DFT results

PtBeF$_{6}$ (R$\bar{3}$) by r2SCAN meta-GGA => cohesive energy with spin-orbit coupling 3.96 eV/atom
PtS (P42/m) by r2SCAN meta-GGA => cohesive energy with spin-orbit coupling 4.52 eV/atom; vs experimental value: PtS (P42/mmc): cohesive energy 4.83 eV per atom
Os$_{2}$Mg$_{4}$LiH$_{13}$ (P6$_{3}$/mmc) by r2SCAN meta-GGA => cohesive energy with spin-orbit coupling 3.12 eV/atom
Li2CaHfCl8 (P-1) by r2SCAN+rVV10 => cohesive energy with spin-orbit coupling 4.12 eV/atom